## Zr₅Se₃S (space group Cm, no. 8)
r²SCAN results
mean radius of the first coordination shell around the zirconium site: 2.874 Å